NbZr₅C₆ in C2/m by r2SCAN meta-GGA -> heat of formation -0.96 eV/atom
Ni₃O₅B in Pbam by HSE06 hybrid DFT -> theoretical band gap 0.86 eV
GaCd₂CuTe₄ in I-42m by HSE06 hybrid DFT -> cell parameter a 6.287 Å, lattice parameter c 12.70 Å, calculated density 5.747 g/cm3, average nearest-neighbor distance ⟨dNN⟩ 2.685 Å
SnZn₂SiAs₄ in I-4, positive charge carriers (holes) by r2SCAN+SOC (remark: The undoped crystal's own electrons and holes change the coefficient by 10 μV/K or more up to 10¹⁸ per cm³ at 900 K, and the second set's often at heavier doping and lower temperature too. Those values hang on the gap, and on giving electrons and holes the same relaxation time. r2SCAN usually makes a gap too narrow. HSE06 gives these bands a gap of 1.31 eV) -> highest power factor normalised by the relaxation time at 300 K 10 ×10¹⁰ W/(m K² s), highest power factor normalised by the relaxation time at 600 K 35 ×10¹⁰ W/(m K² s), highest power factor normalised by the relaxation time at 900 K 67 ×10¹⁰ W/(m K² s)
sillenite-type Bi₁₂GeO₂₀, vanadium at the germanium position by r2SCAN with HSE06 band edges (remark: further charges may be stable) -> spectral width of the emission at T = 300 K (h⁺ capture, initial q = 0) 0.61 eV
K₈Sb₂Te in Immm by r2SCAN+rVV10 -> energy offset between the first and second valence bands 0.01 eV
Pt₃Zr₂Si₄ in Cmce by r2SCAN meta-GGA -> Zr 4d orbital occupancy per atom 3.3, centre of gravity of the occupied Zr 4d states with respect to the Fermi energy -2.85 eV, Pt 5d orbital occupancy per atom 8.9, centre of gravity of the occupied Pt 5d states with respect to the Fermi energy -5.19 eV, Si 3p orbital occupancy per atom 2.9, centre of gravity of the occupied Si 3p states with respect to the Fermi energy -4.89 eV
Au₃Na₂CsSb₂ in R-3m by r2SCAN+rVV10 shifted to the HSE06 gap -> theoretical excess of the optical onset over the energy gap 0.03 eV, energy at which direct absorption first reaches 10 per micrometre 1.29 eV, 589 nm absorption coefficient due to k-conserving transitions 48 per μm, photovoltaic efficiency limit of a 0.5 μm film from direct optical transitions 17.8 %
Y2PdPt3Ge4 in P-4m2 by r2SCAN meta-GGA -> interband imaginary permittivity ε″ at 3 eV 9.7, interband imaginary permittivity ε″ at 5 eV 7.6
AuPdF₆ in P-1 by HSE06 hybrid DFT -> theoretical band gap 1.72 eV
AuPt₅La₆ in C2/m by r2SCAN meta-GGA -> T_lum (film thickness 10 nm) 53 %, energy width ΔE of the hyperbolic window 0.00 eV, mean imaginary part of the interband dielectric function from 800 to 2500 nm 16
Sb₄PTe₇ in P-3m1 by r2SCAN+rVV10 -> N(EF) with SOC 0.33 per eV per atom
Au₂Ti₂C in R-3m by GGA-PBEsol (remark: without LO-TO splitting) -> maximum zone-center phonon frequency (no LO-TO splitting) 677 cm-1
Ba₄Te₃O in Pm-3m by r2SCAN meta-GGA -> average electron effective mass 0.39 m₀
CaBa₂Te₃ in P-3m1, missing calcium atom (v_{Ca}) by r2SCAN+rVV10 with HSE06 band edges -> (2+/-) charge transition level above the VBM 0.46 eV, (2+/-) charge transition level below the CBM 1.72 eV, (-/2-) charge transition level above the VBM 0.81 eV, (-/2-) charge transition level below the CBM 1.37 eV
Zr₆ScN₈ in Fm-3m by r2SCAN meta-GGA -> lightness in the CIE L*a*b* color space 44, a* value 22, CIELAB b* (+ yellow, − blue) -17, colour coordinate C* (CIELAB) 27